Computed values

Compound  Symmetry  Method  Result
AcCuSe2  P21/c  r²SCAN  conventional cell volume 402.4 Å³; number of atoms in the cell 16
RhSbTeO6  Cc  r²SCAN+rVV10  cell volume V 425.9 Å³; number of atoms in the cell 36
V4O4(OH)  Cm  r²SCAN+U  cell volume 188.8 Å³; number of formula units Z 2
Cs2K2HfSe4  C222  GGA-PBEsol  conventional cell volume (18 atoms) 859.4 Å³
Mg3Zn2S3Se2  Cm  GGA-PBEsol  cell volume V 449.4 Å³; number of formula units Z 2
Sb2OF4  Imm2  r²SCAN+D3  unit cell volume 283.4 Å³; number of formula units Z 2
orthorhombic SiS2  -  rVV10  unit cell volume 292.2 Å³; number of formula units Z 4
C4H5N3O5  P-1  r²SCAN+D4  unit cell volume (34 atoms) 319.2 Å³
ordered Sr1.5Ca0.5Cu  Pm  r²SCAN  volume of the conventional unit cell (6 atoms) 218.4 Å³; volume per atom 36.40 Å³
Ni2Ge3O8  P21/c  r²SCAN+U  conventional cell volume 286.3 Å³; number of atoms in the cell 26; volume per atom 11.01 Å³
SrCaPb2Te4  Imma  HSE  volume of the unit cell 1123 Å³; number of formula units Z 4
SrCu2Se2  P-3m1  r²SCAN  volume of the unit cell 105.2 Å³; number of atoms in the cell 5